Calculated properties

Q: What does r²SCAN+rVV10 give for NaGaH$_4$ (space group P31c)?
A: The field gradient Vzz at Ga is 2.59 10²¹ V/m², the asymmetry η of the gradient at Ga is 0.00, the quadrupole resonance frequency of ⁶⁹Ga is 5.36 MHz and the quadrupole coupling of ⁶⁹Ga is 10.73 MHz.